Simulation summary

* InSbO₂S (#62): HSE06+D3 net magnetic moment 0.00 μB/atom
* Ga4SiSb2Se (I-42m): r2SCAN+rVV10 net magnetic moment 0.00 μB/atom
* Cs2PuO3 (Cmc21): DFT-r2SCAN net magnetic moment 0.00 μB/atom
* La₂CoCu₃As₄ (#115): DFT-r2SCAN net magnetic moment 0.00 μB/atom
* K₂EuSiSe₅ (#14): r2SCAN+rVV10 net magnetic moment 0.78 μB/atom
* Ta₅VW₂ (#139): DFT-r2SCAN net magnetic moment 0.00 μB/atom
* CsLi₃Ba₄As₃ (#156): r2SCAN+rVV10 (remark: the magnetic order is undecided) net magnetic moment 0.10 μB/atom
* LaNiP (#194): DFT-r2SCAN net magnetic moment 0.00 μB/atom
* SrFe₂NAs(100) surface (#63), 5.8 Å film: DFT-r2SCAN net magnetic moment 1.08 μB/atom
* Y₂SnSe₄ (#62): r2SCAN+rVV10 net magnetic moment 0.00 μB/atom
* CsGdZnS₃ (#63): r2SCAN+rVV10 net magnetic moment 0.00 μB/atom
* ZrAg₂ (#139): DFT-r2SCAN net magnetic moment 0.00 μB/atom
* NiGaAlO₄ (#91): r2SCAN+U+rVV10 net magnetic moment 0.00 μB/atom
* Cu₂MnZrS₄ (#121): DFT-r2SCAN net magnetic moment 0.00 μB/atom
* Sr₃C₁₄O₃ (#2): r2SCAN+rVV10 net magnetic moment 0.00 μB/atom
* HfCuAg (#129): DFT-r2SCAN net magnetic moment 0.11 μB/atom
* TlMnF₃ (#221): TASK net magnetic moment 0.00 μB/atom
* AgV₄S₈ (#12): DFT-r2SCAN net magnetic moment 0.00 μB/atom
* CaNiP2O7 (P-1): r2SCAN+U net magnetic moment 0.00 μB/atom
* Mn₂WO₇ (#9): r2SCAN+U+rVV10 net magnetic moment 0.00 μB/atom
* MnZnSi (#129): HISS (remark: not the ground state) net magnetic moment 1.27 μB/atom
* SnW₂Se₆ (#143): r2SCAN+rVV10 net magnetic moment 0.00 μB/atom
* ErZr₂TaRu₄ (#123): DFT-r2SCAN (remark: 4f moments left out) net magnetic moment 0.00 μB/atom
* CoSnNbO₆ (#102): r2SCAN+U+rVV10 net magnetic moment 0.00 μB/atom